PET-OMat-S (machine-learned potential) gives AuSbSe₂ in R-3m a cell volume (hexagonal axes, 12 atoms) of 283.3 Å³.
HSE06+D3 predicts that SiCl₄ (silicon tetrachloride) in I-43m has a unit cell volume (10 atoms) of 367.0 Å³.